Simulation summary

LuGaB<sub>2</sub>O<sub>6</sub> [R-3], (0001)-plane biaxial strain: +3%, cell clamped out of plane by r²SCAN -> mean NN distance 1.550 Å, shortest bond length from O to its first coordination sphere 1.394 Å, maximum first-shell bond length around oxygen 1.394 Å
Ni<sub>3</sub>Bi<sub>2</sub>Te<sub>2</sub> (nickel bismuth telluride), (001)-oriented film, about 12 Å thick, orientation given in the ordered crystal's axes, with phosphorus in place of the outermost bismuth by GGA-PBEsol -> mean NN distance 2.450 Å, thickness between the outermost atoms 9.048 Å, separation between a replacement atom and the closest atom in the rest of the thin film 2.277 Å
In<sub>2</sub>Al<sub>3</sub>N<sub>4</sub>P [I-4m2], in the Ga<sub>2</sub>Al<sub>3</sub>N<sub>4</sub>P lattice by r²SCAN -> mean NN distance 1.962 Å, average nearest-neighbor distance at the 2-coordinate In site 2.094 Å
CoGa2S4 [I-4], spins 120° spiral by GGA-PBEsol -> mean NN distance 2.246 Å
V3PtB4 [Pmmm], +3% biaxial strain in the (001) plane, other dimensions held by r²SCAN -> mean NN distance 2.021 Å, shortest bond length from Pt to its first coordination sphere 2.276 Å, maximum first-shell bond length around platinum 2.276 Å
Ag3SeF [R3], on the lattice of Ag3SF by r²SCAN -> mean NN distance 2.316 Å, average nearest-neighbor distance at the 6-coordinate Se site 2.595 Å
CrAsSe [Pca2<sub>1</sub>], ↑↓↑↓ spin order by GGA-PBEsol -> mean NN distance 2.473 Å
Pd-In-Cu compound Pd<sub>2</sub>InCu<sub>3</sub> [P4/mmm], in the Pd<sub>2</sub>AgCu<sub>3</sub> lattice by r²SCAN -> mean NN distance 2.582 Å, average nearest-neighbor distance at the 14-coordinate In site 2.830 Å
Si<sub>3</sub>Ge<sub>7</sub> [I-4m2], uniaxial strain ∥ [100]: +2.4%, transverse dimensions constant by HSE -> mean NN distance 2.431 Å, shortest bond length from Si to its first coordination sphere 2.388 Å, maximum first-shell bond length around silicon 2.441 Å
Tl5BiTe4, (110) film, about 9 Å thick (on the ordered crystal's own axes), with In for the outermost Tl by GGA-PBEsol -> mean NN distance 3.051 Å, thickness between the outermost atoms 7.978 Å, separation between a replacement atom and the closest atom in the rest of the thin film 3.073 Å
PdSiSe [Pca21], on the lattice of PdSiS by r²SCAN -> mean NN distance 2.326 Å, average nearest-neighbor distance at the 4-coordinate Se site 2.469 Å
Fe-Pd-Cu compound Fe<sub>2</sub>Pd<sub>3</sub>Cu [P4/mmm], in the Fe<sub>2</sub>Pd<sub>3</sub>Au lattice by r²SCAN -> mean NN distance 2.720 Å, average nearest-neighbor distance at the 12-coordinate Cu site 2.741 Å
ScYN<sub>2</sub> (scandium yttrium nitride) [Pmmn], in the ScInN<sub>2</sub> lattice by r²SCAN -> mean NN distance 2.239 Å, average nearest-neighbor distance at the 6-coordinate Y site 2.331 Å
KTlCl<sub>2</sub> (potassium thallium chloride) [Fm-3m], (110) surface plane, t<sub>film</sub> = 5.3 Å by HSE -> mean NN distance 3.115 Å, height difference between the highest and lowest nuclei in the film 2.627 Å, minimum distance between any two atoms 3.072 Å
Mo-Ru compound MoRu<sub>5</sub> [Cmmm], (001)-plane biaxial strain: +2%, cell clamped out of plane by r²SCAN -> mean NN distance 2.702 Å, shortest bond length from Ru to its first coordination sphere 2.692 Å, maximum first-shell bond length around ruthenium 2.784 Å
Rb<sub>2</sub>AgBiCl<sub>6</sub> (rubidium silver bismuth chloride) [Fm-3m], in the Cs<sub>2</sub>AgBiCl<sub>6</sub> lattice by r²SCAN -> mean NN distance 2.921 Å, average nearest-neighbor distance at the 12-coordinate Rb site 3.820 Å